Calculated properties

compound & space group & functional & result \\
\hline
AgBaSeF & P4/nmm, tetragonal & GGA-PBEsol & cell volume V (8 atoms) 171.8 Å³ \\
MnCrTa2 & P4/mmm, tetragonal & SCAN & cell volume V (Z = 1) 56.44 Å³; volume per atom 14.11 Å³ \\